{"formula": "Ga₄S₄TeSe", "sg": "Imm2", "xc": "HISS", "calculated energy band gap [eV]": 3.38}
{"formula": "Sn₃TiS₇Se", "sg": "Pm", "case": "free-standing 2D crystal, 1-layer-thick film", "xc": "rev-vdW-DF2", "remark": "doubtful: the gap is so narrow that the bands may be crossed or inverted", "calculated min. direct gap [eV]": 0.682}
{"formula": "ScSrBaSbO₆", "sg": "F4̄3m", "xc": "LDA", "average electron effective mass [mₑ]": 0.58}
{"formula": "CrB-type CoY", "sg": "Cmcm", "xc": "r²SCAN+rVV10", "volume per atom [Å³ per atom]": 20.6}
{"formula": "C₂₆H₃₄Cl₂N₆O₄", "sg": "P1̄", "xc": "r²SCAN+rVV10", "⟨V_Bader⟩(C) [Å^3]": 10.0, "⟨V_Bader⟩(H) [Å^3]": 4.6, "⟨V_Bader⟩(O) [Å^3]": 19.6, "⟨V_Bader⟩(N) [Å^3]": 14.2, "⟨V_Bader⟩(Cl) [Å^3]": 35.1}
{"formula": "AgCm₂Cl₈", "sg": "C2/m", "xc": "r²SCAN+rVV10", "calculated direct gap Eg^dir [eV]": 0.87}
{"formula": "MnCaF₆", "sg": "C2/m", "xc": "r²SCAN+U", "nearest-neighbour bond length d(Mn–F) [Å]": 1.81, "nearest-neighbour bond length d(Ca–F) [Å]": 2.25}
{"formula": "GaBaF₅", "sg": "P2₁2₁2₁", "case": "V(F), 4a site (0.12, 0.65, 0.17), most favorable growth conditions for the defect", "xc": "r²SCAN with HSE06 band edges", "remark": "further charges may be stable", "E_form at the VBM (q = +1) [eV]": -4.73, "E_form at the VBM (q = 0) [eV]": 1.87, "E_form at the VBM (q = -1) [eV]": 8.31}
{"formula": "Ba₆Ge₂ON", "sg": "Fm3̄m", "xc": "r²SCAN+rVV10", "⟨V_Bader⟩(Ba) [Å^3]": 29.0, "⟨V_Bader⟩(Ge) [Å^3]": 52.1, "⟨V_Bader⟩(O) [Å^3]": 15.8, "⟨V_Bader⟩(N) [Å^3]": 18.0}
{"formula": "CuIn2PSe2", "sg": "I-4m2", "xc": "HSE06", "calculated direct gap Eg^dir [eV]": 0.78}
{"formula": "Zn₃NaRbO₄", "sg": "Cm", "xc": "r²SCAN shifted to the HSE06 gap", "long-wavelength refractive index": 1.85, "high-frequency dielectric constant ε∞": 3.41, "index of refraction n for 589 nm light": 1.91, "long-wavelength birefringence": 0.040, "birefringence (λ = 589 nm)": 0.052, "Abbe coefficient": 15}
{"formula": "AgLiSO₄", "sg": "I4̄", "xc": "r2SCAN", "lowest zone-centre optic mode frequency (negative when imaginary) [cm^-1]": 83.47, "mean electronic dielectric constant ε∞": 2.508, "n∞ (orientational average)": 1.584, "optical anisotropy Δn (ne − no)": 0.012}
{"formula": "PdPtGe₄", "sg": "R3̄m", "case": "Ag(Pt), 1-in-4 replacement", "xc": "r2SCAN", "average DOS within approximately ±0.4 eV of the Fermi level [states/eV per atom]": 0.396}
{"formula": "samsonite (MnAg₄Sb₂S₆)", "xc": "r2SCAN", "elastic constant C46 [GPa]": -1.4}
{"formula": "V₃O₇", "sg": "Pmmn", "xc": "r²SCAN+D3(BJ)", "unit-cell edge length a [Å]": 5.371, "b-axis length [Å]": 10.54, "cell parameter along the c axis [Å]": 4.286}
{"formula": "ThBaBr₆", "sg": "Pmma", "case": "V(Br), 2f (0.25, 0.5, 0.04), growth limit minimizing the defect's ΔHf", "xc": "r²SCAN+rVV10 with HSE06 band edges", "remark": "further charges may be stable", "E_form at the VBM (q = +1) [eV]": -2.68, "E_form at the VBM (q = 0) [eV]": 0.54}
{"formula": "amorphous Hf85Si10Ta5 oxide", "xc": "r2SCAN", "remark": "a learned potential made the glass", "εs": 18.690}
{"formula": "BaB₂C₂", "sg": "I4/mcm", "case": "T = 600 K", "xc": "r2SCAN", "frequency ω at which the normalized cumulative κL reaches 50% [cm^-1]": 298, "frequency ω at which the normalized cumulative κL reaches 90% [cm^-1]": 675}
{"formula": "SnZnCu₂Te₃Se", "sg": "Cm", "case": "holes", "xc": "r²SCAN + spin-orbit coupling", "remark": "The undoped crystal's own electrons and holes change the coefficient by 10 μV/K or more up to 10²⁰ per cm³ at 300 K, up to 10²⁰ at 600 K and up to 10²⁰ at 900 K, and the second set's often at heavier doping and lower temperature too. Those values, of which some even have their sign reversed, hang on the overlap, and on giving electrons and holes the same relaxation time. r2SCAN can close a real gap. HSE06 gives these bands a gap of 0.27 eV", "Seebeck coefficient at 600 K and a carrier concentration of 1e+18 cm⁻³ [μV K⁻¹]": -6, "Seebeck coefficient at 600 K and a carrier concentration of 1e+19 cm⁻³ [μV K⁻¹]": 4, "Seebeck coefficient at 600 K and a carrier concentration of 1e+20 cm⁻³ [μV K⁻¹]": 74, "Seebeck coefficient at 600 K and a carrier concentration of 1e+21 cm⁻³ [μV K⁻¹]": 80}
{"formula": "C₂₈H₁₆Cu₂F₈N₂O₁₀", "sg": "P1̄", "xc": "r²SCAN+rVV10", "magnetic moment per atom [μB/atom]": 0.02}
{"formula": "Mn₃LaGe₂", "sg": "P6₃/mmc", "xc": "r2SCAN", "Drude plasma frequency [eV]": 2.84, "RMS Fermi velocity [×10⁵ m/s]": 2.93, "interconnect figure of merit ρλ [×10⁻¹⁶ Ω m²]": 22.7, "smallest principal plasma frequency [eV]": 2.73, "Drude plasma energy (maximum over directions) [eV]": 3.04, "resistivity–mean free path product along the best axis [×10⁻¹⁶ Ω m²]": 22.0}
{"formula": "RuZrGe", "sg": "Ima2", "xc": "r2SCAN", "DOS at EF [per eV per atom]": 0.34}
{"formula": "CdMgSe₂", "sg": "P6̄m2", "xc": "LDA", "volume per atom [Å³ per atom]": 24.8}
{"formula": "Hf2Ni2Sn", "sg": "P4/mbm", "xc": "r2SCAN", "reflectance at 450 nm [%]": 51, "reflectance at 550 nm [%]": 53, "reflectance at 633 nm [%]": 55, "reflectance at 650 nm [%]": 55}
{"formula": "SrInBF₆", "sg": "P1", "xc": "r2SCAN", "powder d_eff [pm/V]": 1.74, "largest nonlinear optical coefficient d with fundamental and second harmonic polarised in the same direction [pm/V]": 3.68, "nonlinear optical Miller delta δM [pm/V]": 0.670}
{"formula": "CaAu2In2", "sg": "P21/m", "xc": "r2SCAN", "elastic constant C46 [GPa]": -1.9}
{"formula": "MnCo7", "sg": "Fm-3m", "case": "+2% biaxial strain in the (001) plane", "xc": "LDA", "remark": "doubtful", "spin-orbit-induced magnetic anisotropy energy (positive for an easy axis) [meV atom⁻¹]": -0.035, "Ku [MJ/m³]": -0.551, "atomic orbital magnetic moment (most magnetic element) [μB]": 0.018, "energy difference ΔE with respect to the unstrained lattice [meV atom⁻¹]": 8.462, "average in-plane normal stress (+ tensile, − compressive) [GPa]": 4.615}
{"formula": "NdHO", "sg": "P4/nmm", "case": "neutral V(Nd), 4e (0, 0, 0.5), Nd-rich environment", "xc": "r2SCAN", "formation enthalpy [eV]": 7.36}
{"formula": "Nb2CSi", "sg": "Imm2", "case": "on the lattice of W2CSi", "xc": "r2SCAN", "remark": "doubtful: the cells may differ in a second way, such as a distortion that only some of them made, so their differences needn't come from the stated change", "average DOS within approximately ±0.2 eV of the Fermi level [states/eV per atom]": 0.417, "average Fermi velocity [10⁵ m/s]": 3.722, "Drude plasma energy ħω_p averaged over directions [eV]": 3.738, "directionally averaged resistivity–mean free path product [10⁻¹⁶ Ω m²]": 15.37}
{"formula": "Tb₅O₁₀Se₂Cl₃", "sg": "C2/m", "xc": "r2SCAN", "mean atoms-in-molecules (AIM) charge on Tb [e]": 2.22, "mean atoms-in-molecules (AIM) charge on Se [e]": 2.13, "mean atoms-in-molecules (AIM) charge on Cl [e]": -0.77, "mean atoms-in-molecules (AIM) charge on O [e]": -1.30}
{"formula": "ScGaK₂O₄", "sg": "P2/m", "xc": "PBEsol", "lowest zone-centre optic mode frequency (negative when imaginary) [cm^-1]": 116.5, "mean electronic dielectric constant ε∞": 3.921, "n∞ (orientational average)": 1.980}
{"formula": "Mn₂Na₂O₃", "sg": "P4₃2₁2", "xc": "r²SCAN+U and HSE06", "frequency ω of the strongest infrared-active mode [cm^-1]": 316, "intensity of the strongest IR band [km/mol]": 586, "total IR intensity [km/mol]": 3134, "highest infrared-active longitudinal optical mode frequency [cm^-1]": 640}